Calculated properties

HfIn2GeTe6 in P3, no. 143 by r²SCAN+rVV10 -> cell volume per atom 32.4 Å3/atom
Y3CrAl3Si2 in P-62m by r²SCAN -> largest on-site spin moment (sphere-integrated) 3.06 μ_B
La2YCu3O6 in C2/m, +3% biaxial strain in the (001) plane, other dimensions held by SevenNet-l3i5 (machine-learned potential) -> strain energy Es 20.96 meV atom⁻¹, average of the two in-plane principal stresses (tension taken as positive) 6.085 GPa
Ti3MnFe2 in P4/mmm by GGA-PBEsol (remark: doubtful) -> net spin moment 0.06 μB/atom